Calculated properties

Compound	Space group	System	Theory	Result
monoclinic Ag2 Cd1 S1 Se3 Sn1	Cm, #8	CB electrons	HSE06 + SOC	thermopower S with 1e+18 carriers/cm³ at 900 K -363 uV/K; thermopower S with 1e+19 carriers/cm³ at 900 K -189 uV/K; thermopower S with 1e+20 carriers/cm³ at 900 K -70 uV/K
orthorhombic Al3 Y2	Cmce, #64	-	r²SCAN	zz component of the Y electric-field-gradient tensor in its principal axis system -1.30 ×10²¹ V/m²; electric field gradient asymmetry η at the yttrium nucleus 0.83